AgBa2Pt3Si4 (space group P-4m2, tetragonal) by r2SCAN => theoretical band-gap energy 0.00 eV
Al5CuSe8 (space group F-43m, cubic), on the lattice of CuCr5Se8 by M06-SX => theoretical band-gap energy 2.12 eV
AgAu4Ga2 (space group C2/m) by r2SCAN => plasma frequency ω_p 5.76 eV, RMS Fermi velocity 9.51 ×10⁵ m/s, ρ_0λ product 14.7 ×10⁻¹⁶ Ω m², plasma frequency along the direction where it is lowest 5.08 eV, largest principal value of ω_p 6.58 eV, ρλ product along the best axis 11.7 ×10⁻¹⁶ Ω m²
Ga2Mg3Rh3 (space group Immm, orthorhombic) by r2SCAN => bare conduction-electron plasma energy E_p 3.85 eV, lowest of the three principal unscreened plasma energies 3.39 eV, energy of the lowest-lying plasmon 14.94 eV, localised surface plasmon Q factor (−ε_1/ε_2) for 633 nm light 0.17, percentage of solar radiation absorbed by an opaque slab 42 %, visible light transmittance of a 10 nm film 28 %
AgNSc2Y (space group P4/mmm, tetragonal) by r2SCAN => spectral reflectance R(λ) at 450 nm 42 %, spectral reflectance R(λ) at 550 nm 43 %, spectral reflectance R(λ) at 633 nm 41 %, spectral reflectance R(λ) at 650 nm 41 %
Pd2SbZr (space group P6_3/mmc, hexagonal), neutral Zr vacancy (V_Zr), 32-atom cell, from the pure elements by r2SCAN+SOC (remark: doubtful: it includes the strain energy of another functional's geometry) => formation energy 2.98 eV
Ti3Ni2RhGa3 (space group P-62m) by r2SCAN => Ti 3d PDOS at E_F (states/eV/Ti atom) 0.61, Ni 3d PDOS at E_F (states/eV/Ni atom) 0.48, Rh 4d PDOS at E_F (states/eV/Rh atom) 0.37, Ga 4s PDOS at E_F (states/eV/Ga atom) 0.014, Ga 4p PDOS at E_F (states/eV/Ga atom) 0.20
Gd2CuO4 (space group Cmce), (311) surface, ending in half a plane of O over 2 O and Gd2O by r2SCAN => surface energy per unit area 1.07 J/m2
Bi3AsS6 (space group P21/m) by r2SCAN+rVV10 => hole density-of-states effective mass 3.6 m0, hole effective density of states (Nv) at 300 K 1.7e+20 cm^-3, energy separation between the two highest valence bands 0.07 eV
Pd3Ti4Zn2 (space group P-3m1, trigonal) by r2SCAN => theoretical band-gap energy 0.00 eV
As3PRu2 (space group Pm, monoclinic) by r2SCAN + spin-orbit coupling (remark: The undoped crystal's own electrons and holes change the coefficient by 10 μV/K or more up to 10¹⁸ per cm³ at 600 K and up to 10²⁰ at 900 K, and the second set's often at heavier doping and lower temperature too. Those values hang on the gap, and on giving electrons and holes the same relaxation time. r2SCAN usually makes a gap too narrow. HSE06 gives these bands a gap of 0.84 eV) => Seebeck coefficient S of the undoped material at 300 K along the principal axis of lowest conductivity 234 μV K⁻¹, Seebeck coefficient S of the undoped material at 600 K along the principal axis of lowest conductivity 144 μV K⁻¹, Seebeck coefficient S of the undoped material at 900 K along the principal axis of lowest conductivity 120 μV K⁻¹
Nb6O21Sr7 (space group R-3, rhombohedral), neutral Sr vacancy (V_Sr), site 3a at 0 0 0, Sr-rich by r2SCAN => unrelaxed defect formation energy 3.88 eV, change in total magnetic moment 0.0 Bohr magnetons